## CaY2ZrO6 [R3, rhombohedral], Cd(Y) defect (site 2 of 2), sublattice concentration 1/8
r2SCAN-L results
remark: doubtful: it includes the strain energy of another functional's geometry
substitution energy E_sub: 7.98 eV

## Mn7(HPO4)4(PO4)2 [P-1, triclinic]
r2SCAN+U results
bulk elastic modulus: 97 GPa